Si3C2Ge (space group P3m1) by rev-vdW-DF2 -> cell volume 167.8 Å³, number of formula units Z 2
potassium dititanate (K$_{2}$Ti$_{2}$O$_{5}$) (space group No. 12) by DFT (r2SCAN) -> cell volume 308.5 Å³, number of formula units Z 2
F$_{6}$In$_{2}$MgZn (space group No. 225) by vdW-DF3-opt1 -> cell volume 545.6 Å³, number of atoms in the cell 40
zircon dysprosium vanadate by PBE+U -> cell volume (Z = 4) 326.9 Å³
tantalum diarsenide (TaAs$_{2}$) (space group No. 12) by MS-B86bl -> cell volume (Z = 4) 214.1 Å³
Al35SbB12N48 (space group P1) by DFT (r2SCAN) -> cell volume (Z = 1) 935.0 Å³
MnNa$_{2}$O$_{4}$Rb (space group No. 82) by PET-OMat-S (machine-learned potential) -> cell volume 281.1 Å³, number of formula units Z 2, volume per atom 17.57 Å³
BeMoRu$_{3}$Si$_{2}$ (space group No. 62) by DFT (r2SCAN) -> cell volume (28 atoms) 351.1 Å³
OSc$_{2}$Zr (space group No. 65) by DFT (LDA) -> cell volume 131.7 Å³, number of formula units Z 2
PtLi5 (space group C2/m) by SevenNet-0 (machine-learned potential) -> cell volume 199.7 Å³, number of formula units Z 2
AlN$_{4}$Sc$_{3}$ (space group No. 166) by SevenNet-0 (machine-learned potential) -> cell volume (hexagonal axes) 255.7 Å³, number of atoms in the cell 24
HfIr$_{2}$Y (space group No. 123) by hybrid DFT (HSE06) -> cell volume 74.50 Å³, number of formula units Z 1
Zr3NbAl2C2 (space group P3m1) by PET-OMAD-S (machine-learned potential) -> cell volume 129.5 Å³, number of atoms in the cell 8, volume per atom 16.19 Å³
NiSnF6 (space group R-3) by vdW-DF-C09 (remark: doubtful: it relaxed to a cell whose proportions differ from the given one's by over 8%) -> cell volume (hexagonal axes, Z = 3) 287.0 Å³, volume per atom 11.96 Å³
C$_{2}$NbTa (space group No. 25) by DFT-PBE -> cell volume 46.38 Å³, number of atoms in the cell 4
SmSI-type hafnium nitride chloride by r2SCAN+rVV10 -> cell volume (hexagonal axes, Z = 6) 304.6 Å³, volume per atom 16.92 Å³
Ag$_{3}$NaS$_{4}$Ti (space group No. 215) by DFT (r2SCAN) -> cell volume (Z = 1) 218.5 Å³
Cd$_{2}$F$_{8}$MgSr (space group No. 10) by DFT (r2SCAN) -> cell volume 177.4 Å³, number of atoms in the cell 12
Na$_{2}$NbO$_{4}$Zn (space group No. 187) by PW91 -> cell volume 115.3 Å³, number of formula units Z 1
BeHg$_{4}$Te$_{5}$ (space group No. 82) by PET-OMAD-S+D3(BJ) (machine-learned potential) -> cell volume 606.2 Å³, number of atoms in the cell 20, volume per atom 30.31 Å³
Co$_{4}$Ge$_{4}$Ta (space group No. 4) by DFT (r2SCAN) -> cell volume 987.8 Å³, number of atoms in the cell 72
Al$_{5}$Rh$_{6}$Ta (space group No. 65) by MACE-MPA-0 (machine-learned potential) -> cell volume 335.9 Å³, number of atoms in the cell 24, volume per atom 13.99 Å³
Au$_{2}$Pd$_{7}$ (space group No. 12) by PET-OMAD-S (machine-learned potential) -> cell volume 271.0 Å³, number of atoms in the cell 18
Cl$_{2}$GeKLa$_{2}$ (space group No. 164) by r2SCAN+rVV10 -> cell volume (6 atoms) 175.4 Å³